DFT results

With DFT (r2SCAN), we obtain for TiB2 on O-terminated diamond(001) an interfacial energy of -4.33 J m-2.

With DFT-PBEsol, we obtain for Sn$_{2}$AlNbO$_{6}$ (Pmm2) (remark: doubtful: it relaxed to a cell whose proportions differ from the given one's by over 8%) a lowest q = 0 optical phonon frequency ν$_{opt}$ (minus sign if imaginary) of -107.1 cm^-1, a mean clamped-ion dielectric constant of 6.990 and a directionally averaged long-wavelength refractive index of 2.644.

With DFT (r2SCAN), we obtain for a-Sn$_{0.7}$Al$_{0.3}$O$_{1.85}$ on InGaAs$_{2}$ (remark: a learned potential made the glass; this method failed its lab check) a volumetric mass density of the gate dielectric of 5.359 g/cm3 and an optical permittivity of the dielectric of 3.628.

Calculations on La$_{3}$FeWO$_{6}$S$_{3}$ (P6$_{3}$/m) with r2SCAN shifted to the HSE06 gap yield a computed absorption onset energy minus bandgap of 0.04 eV, an optical absorption edge at 10 μm⁻¹ (direct transitions only) of 2.08 eV and an ideal solar conversion efficiency of a 0.5 micron thick PV cell without phonon-assisted absorption of 20.5 %.

Calculations on Si0.15625Ge0.84375/Si0.8125Ge0.1875 on Si0.75Ge0.25(001) with HSE06+SOC yield a band offset CBM(Si$_{0.8125}$Ge$_{0.1875}$) − CBM(Si$_{0.15625}$Ge$_{0.84375}$) of -0.326 eV, a band offset VBM(Si$_{0.15625}$Ge$_{0.84375}$) − VBM(Si$_{0.8125}$Ge$_{0.1875}$) of 0.660 eV, a computed bandgap of Si$_{0.15625}$Ge$_{0.84375}$ of 0.673 eV and a computed bandgap of Si$_{0.8125}$Ge$_{0.1875}$ of 1.01 eV.

Calculations on Ca$_{2}$ScPt$_{7}$As$_{3}$ (I-4m2) with DFT (r2SCAN) yield a Drude plasma frequency of 2.52 eV, a v$_{F}$,rms of 3.83 ×10⁵ m/s, a ρλ of 33.1 ×10⁻¹⁶ Ω m², a smallest principal plasma frequency of 2.11 eV, a largest intraband plasma frequency of 2.70 eV and a best-axis ρλ of 27.1 ×10⁻¹⁶ Ω m².

With DFT (r2SCAN), we obtain for Ca$_{2}$Ir$_{4}$CuGe$_{3}$ (P-4m2) a Ge 4p orbital occupancy per atom of 3.0 and a germanium 4p band centre (filled states only, Fermi level at zero) of -4.16 eV.

With DFT (r2SCAN), we obtain for Rb$_{2}$LiPO$_{4}$ (Cmc2$_{1}$) a square root of the a-axis mean-square displacement of Rb at 298 K of 0.122 Å, an rms displacement of Rb along the b axis at 298 K of 0.141 Å, an rms vibrational amplitude of rubidium in the c direction at 298 K of 0.130 Å, a square root of the a-axis mean-square displacement of Li at 298 K of 0.116 Å, an rms displacement of Li along the b axis at 298 K of 0.131 Å and an rms vibrational amplitude of lithium in the c direction at 298 K of 0.118 Å.